DFT-HSE06 gives Ti–V_O–Al complex (threefold O site) in HfO₂ at Δμ(O) = −0.4 eV (remark: Fermi level 2 eV below the conduction edge) a ΔE_form of 3.98 eV.